When Y3RhPt8 [R3m] is calculated with DFT-r2SCAN, the DOS at the Fermi level is 0.76 per eV per atom.